Calculated properties

Ir2CoAl4 in P4/mmm
functional: PBEsol+DMFT
electronic specific heat coefficient: 11.459 mJ/(mol K²)

Ca2Pd4Ge3 in Cmce
functional: DFT (r2SCAN)
E_above_hull: 52 meV per atom
cohesive energy of the solid: 4.29 eV per atom
DOS at E_F: 0.42 per eV per atom
bare linear specific-heat coefficient γ_b: 9.00 mJ/(mol K²)
ρ: 7.43 g/cm^3